1. KRb3S2 (P-4m2, #115): r2SCAN+rVV10 cell volume V 221.8 Å³, number of atoms in the cell 6
2. Ga2Hf2Ti (P4/mbm, #127): r²SCAN unit-cell volume (Z = 2) 184.1 Å³
3. Cu3Ni4 (I4/mmm, #139): MACE-MPA-0 (machine-learned potential) unit-cell volume (14 atoms) 159.3 Å³, volume per atom 11.38 Å³
4. BaCa3S4 (Cmmm): PBEsol unit cell volume (16 atoms) 396.3 Å³
5. SrCaTe6 (P-4): r²SCAN cell volume V 260.9 Å³, number of formula units Z 1
6. ludwigite-type BCoFeNiO5: r2SCAN+U volume of the conventional unit cell 344.9 Å³, number of formula units Z 4
7. As4CsGaSi2 (I-4m2, #119): HSE06+D3 volume of the unit cell 382.4 Å³, number of formula units Z 2
8. B2IrN2NiY2 (P-4m2, #115): MACE-MPA-0 (machine-learned potential) conventional cell volume (Z = 1) 96.29 Å³, volume per atom 12.04 Å³